EAM (force field) gives B2 CoAl a unit cell volume (Z = 1) of 26.15 Å³.
optB86b-vdW predicts that Zr₃Zn in Pmmm, No. 47 has a unit cell volume of 80.83 Å³ and a number of atoms in the cell of 4.
r2SCAN+rVV10 gives CrReO₆ in P4mm, No. 99 a unit cell volume (Z = 1) of 104.3 Å³ and a volume per atom of 13.04 Å³.
rVV10 predicts that BaPd2PSb in P4mm has a unit cell volume of 120.5 Å³ and a number of atoms in the cell of 5.
GFN1-xTB (tight binding) predicts that GaAl₃As₂PBi in Cm, No. 8 has a unit cell volume (Z = 2) of 406.1 Å³ and a volume per atom of 25.38 Å³.
HSE06+D3(BJ) gives Bi₃InSe₆ in R3m, No. 160 a unit cell volume (hexagonal axes, 30 atoms) of 793.7 Å³.
rSCAN gives RbBiTe₂ in R3̄m, No. 166 a unit cell volume (hexagonal axes) of 471.7 Å³, a number of atoms in the cell of 12 and a volume per atom of 39.31 Å³.
r2SCAN gives KMn₂H₅ in I222, No. 23 a unit cell volume (16 atoms) of 226.1 Å³ and a volume per atom of 14.13 Å³.
HSE06 predicts that Na₃TaS₄ in I4̄2m, No. 121 has a unit cell volume (16 atoms) of 455.0 Å³ and a volume per atom of 28.44 Å³.
PBEsol gives Mg₂AsI in P3m1, No. 156 a unit cell volume (4 atoms) of 105.5 Å³.
PET-OMat-S (machine-learned potential) gives Zr2HfGa5 in I4mm a unit cell volume (16 atoms) of 291.2 Å³.
PBE gives ScOs₂ in P6₃/mmc, No. 194 a unit cell volume (Z = 4) of 199.3 Å³.
HSE06 gives wurtz-stannite Ag₂MnSnS₄ a unit cell volume of 384.3 Å³ and a number of formula units Z of 2.
r2SCAN predicts that CaCdVO₃Te in P2₁, No. 4 has a unit cell volume of 1245 Å³ and a number of atoms in the cell of 70.
HSE06 predicts that zinc-blende LiI in F4̄3m, No. 216 has a unit cell volume (Z = 4) of 262.1 Å³ and a volume per atom of 32.76 Å³.
r2SCAN gives Ba₅Mg in P4/mmm, No. 123 a unit cell volume (6 atoms) of 352.7 Å³.
r2SCAN gives ZnInGaS₄ in I4̄, No. 82 a unit cell volume (14 atoms) of 319.1 Å³.
r2SCAN gives MgAu₂Zn in Fm3̄m, No. 225 a unit cell volume of 262.9 Å³, a number of formula units Z of 4 and a volume per atom of 16.43 Å³.
r2SCAN+rVV10 gives CsRbBi in R3m, No. 160 a unit cell volume (hexagonal axes, 18 atoms) of 893.9 Å³.
PBEsol predicts that Au₄MnSe₄ in I4̄2m, No. 121 has a unit cell volume of 412.3 Å³ and a number of atoms in the cell of 18.
LDA predicts that RbCd₄P₂As in R3̄m, No. 166 has a unit cell volume (hexagonal axes, Z = 3) of 583.1 Å³.
PBEsol predicts that Cs₂CuBiF₆ in P4/mmm, No. 123 has a unit cell volume (Z = 1) of 198.7 Å³.
MACE-MPA-0 (machine-learned potential) gives AgGe₂As₃ in Cc, No. 9 a unit cell volume (Z = 4) of 588.5 Å³.
PBEsol gives Pd₂In₃ in P3̄m1, No. 164 a unit cell volume (5 atoms) of 98.10 Å³.
HSE06+D3(BJ) gives NbS2 in P63/mmc a unit cell volume of 211.6 Å³ and a number of atoms in the cell of 12.
PBEsol gives CdTiPAs in R3m a unit cell volume (hexagonal axes) of 288.8 Å³, a number of atoms in the cell of 12 and a volume per atom of 24.07 Å³.
r2SCAN+U+rVV10 gives TiWSiO₄(PO₄)₂ in P1̄, No. 2 a unit cell volume (Z = 2) of 458.3 Å³.
r2SCAN gives Co₅NiCu₁₀ in Amm2, No. 38 a unit cell volume (32 atoms) of 362.9 Å³.
MACE-MPA-0 (machine-learned potential) predicts that MgTiAg₄ in Cmmm, No. 65 has a unit cell volume (12 atoms) of 214.5 Å³ and a volume per atom of 17.88 Å³.
HSE06 predicts that RbAg2Cl3 in Immm has a unit cell volume (12 atoms) of 333.4 Å³.
PBEsol predicts that Hf₄N₃ in R3̄m, No. 166 has a unit cell volume (hexagonal axes) of 272.6 Å³ and a number of atoms in the cell of 21.
PBE gives YNi₈ in I4/mmm, No. 139 a unit cell volume of 224.8 Å³ and a number of atoms in the cell of 18.